AgHg2BSe4 (Pmn21)
functional: PBEsol+D3(BJ)
calculated energy band gap: 0.26 eV

ordered Hf0.5Zr0.5Ga (C2, monoclinic)
functional: DFT-PBEsol
calculated energy band gap: 0.00 eV

MgAl5 (P-62m, hexagonal), on the lattice of MgGa5
functional: LDA (VWN)
calculated energy band gap: 0.00 eV

KLi4Cu3Cl12 (Im-3, cubic)
functional: DFT-r2SCAN
calculated energy band gap: 0.00 eV